Simulation summary

r2SCAN+rVV10 predicts that the 99Ru Mössbauer spectrum of In2RuI8 (space group C2/m) has a ruthenium isomer shift referenced to metallic ruthenium of -0.85 mm/s, a nuclear quadrupole coupling constant of ruthenium of -0.20 mm/s, a principal component of the electric field gradient at the ruthenium site of -2.62 ×10²¹ V/m² and an electric field gradient asymmetry η at the ruthenium nucleus of 0.57.
DFT-r2SCAN predicts that a randomly substituted solid solution of La3Ir0.25Ta0.75O7 (space group Cmcm) has a mean magnitude of m_s(Ir) inside atomic spheres of 0.80 μB.
DFT-r2SCAN gives monoclinic Bi2MgPdO6 (space group P2_1/c) an averaged Bi self-IFC of 165 N/m, an averaged Mg self-IFC of 143 N/m, an averaged Pd self-IFC of 592 N/m and an averaged O self-IFC of 164 N/m.
DFT-r2SCAN gives tetragonal Ru2MnSi (space group P4/mmm) a principal component of the electric field gradient at the ruthenium site of -1.62 ×10²¹ V/m², an electric field gradient asymmetry η at the ruthenium nucleus of 0.03, a Ru NQCC (absolute value) of 18.1 MHz, a highest nuclear quadrupole resonance frequency of ruthenium of 5.41 MHz, a principal component of the electric field gradient at the manganese site of -1.92 ×10²¹ V/m² and an electric field gradient asymmetry η at the manganese nucleus of 0.00.
DFT-r2SCAN predicts that TiFe6Sn6 (space group P6/mmm) has an occupation n_3d per Ti atom of 3.1, a band center ε_3d − E_F of occupied Ti states of -1.24 eV, an occupation n_3d per Fe atom of 6.8, a band center ε_3d − E_F of occupied Fe states of -2.82 eV, an occupation n_5s per Sn atom of 1.5 and a band center ε_5s − E_F of occupied Sn states of -7.98 eV.
DFT-r2SCAN predicts that CdZn4O5 (space group I-4m2) (at 300 K) has a cubic-to-harmonic force ratio in percent at classical thermal displacements of 22, a percentage of the inverse lifetime of heat-carrying phonons due to four-phonon collisions of 16 and a coherence contribution to lattice thermal conductivity in percent of 2.
DFT-r2SCAN gives cubic CaLaMgAl (space group F-43m) an Im ε_inter at ħω = 3 eV of 6.1 and an Im ε_inter at ħω = 5 eV of 4.3.
DFT-r2SCAN gives triclinic SrBi7Ti6O24 (space group P1) an electron effective mass for density of states calculations of 1.6 m_e, an effective density of states for electrons at room temperature of 5.3e+19 per cm³, an energy offset of the next same-spin conduction band of 2.44 eV, an energy separation to the opposite-spin conduction band minimum of 2.45 eV, a hole effective mass of 3.1 m_e and a density-of-states mass m_d* for holes of 1.8 m_e.
r2SCAN+rVV10 gives monoclinic Ba2In2Bi2Sb (space group C2/m) a principal component of the electric field gradient at the barium site of 4.45 ×10²¹ V/m², an electric field gradient asymmetry η at the barium nucleus of 0.36, a Ba NQCC (absolute value) of 25.4 MHz, a highest nuclear quadrupole resonance frequency of barium of 13.0 MHz, a principal component of the electric field gradient at the indium site of -3.58 ×10²¹ V/m² and an electric field gradient asymmetry η at the indium nucleus of 0.14.
r2SCAN+rVV10 predicts that monoclinic Cu2CdGeSe2S2 (space group C2) (remark: without LO-TO splitting) has a maximum zone-center phonon frequency (no LO-TO splitting) of 360 1/cm.
r2SCAN+rVV10 gives trigonal YTc2O8 (space group P-3m1) a saturation magnetisation μ_0M_s of 0.071 T and a spin polarization of the density of states at the Fermi level of 91 %.
r2SCAN+rVV10 gives Rb2YAcSe4 (space group P2/m) an occupation n_4p per Se atom of 4.9 and an occupied Se 4p band center relative to the valence band maximum of -1.20 eV.
sX-LDA gives a sheet of NpOI (space group P4/nmm) (1 layer) a maximum spin magnetic moment on a single atom of 3.990 μB.
DFT-r2SCAN predicts that tetragonal CaZn2Si2 (space group I4/mmm) has a D(E_F) of 0.15 per eV per atom.
r2SCAN+rVV10 predicts that the (102) tetragonal LiLaBi2 surface (space group P4/nmm) (terminated by LiLaBi over Bi) has a surface relaxation Δz of the outer La atoms (relative to the slab center, outward positive) of -0.34 angstrom, a surface relaxation Δz of the outer Li atoms (relative to the slab center, outward positive) of 0.11 angstrom and a surface relaxation Δz of the outer Bi atoms (relative to the slab center, outward positive) of 0.09 angstrom.
DFT-r2SCAN gives orthorhombic TiVMo3 (space group Cmcm) an elastic modulus c11 of 309 GPa, an elastic modulus c12 of 156 GPa, an elastic modulus c13 of 208 GPa, an elastic modulus c22 of 347 GPa, an elastic modulus c23 of 155 GPa and an elastic modulus c33 of 271 GPa.
r2SCAN with HSE06 band edges predicts that substitutional Ce on the Ca site (CeCa) in CaO (remark: further charges may be stable) has a FWHM at room temperature of the luminescence from hole capture by a centre of charge +1 of 0.61 eV.
PBEsol+U gives rhombohedral Mg2MoInO6 (space group R3) (-1% biaxial strain in the (0001) plane) a maximum spin magnetic moment on a single atom of 1.053 μB.
DFT-r2SCAN predicts that hexagonal Zr5Bi3S (space group P6_3/mcm) has an occupation n_4d per Zr atom of 3.3, a band center ε_4d − E_F of occupied Zr states of -2.36 eV, an occupation n_6s per Bi atom of 1.6, a band center ε_6s − E_F of occupied Bi states of -12.07 eV, an occupation n_6p per Bi atom of 3.5 and a band center ε_6p − E_F of occupied Bi states of -3.83 eV.
DFT-r2SCAN predicts that orthorhombic Mg2Rh3Ga (space group Cmmm) has an Im ε_inter at ħω = 3 eV of 10 and an Im ε_inter at ħω = 5 eV of 5.4.
HSE06+SOC gives orthorhombic BiSbS3 (space group Pnma) an electrical conductivity per relaxation time σ/τ of the undoped material at 900 K of 0.0023 ×10¹⁸ per Ω m s.
DFT-r2SCAN gives orthorhombic IrGa2 (space group Cmcm) a reflectance (λ = 450 nm) of 44 %, a reflectance (λ = 550 nm) of 43 %, a reflectance (λ = 633 nm) of 43 % and a reflectance (λ = 650 nm) of 43 %.
DFT-r2SCAN gives the 119Sn Mössbauer spectrum of Sc6Rh2Sn (space group Immm) a mean isomer shift δ with respect to CaSnO3 or SnO2 of 1.69 mm/s.
DFT-r2SCAN gives YSc7 (space group Fm-3m) an occupation n_4d per Y atom of 2.5, a band center ε_4d − E_F of occupied Y states of -1.07 eV, an occupation n_3d per Sc atom of 1.8 and a band center ε_3d − E_F of occupied Sc states of -0.91 eV.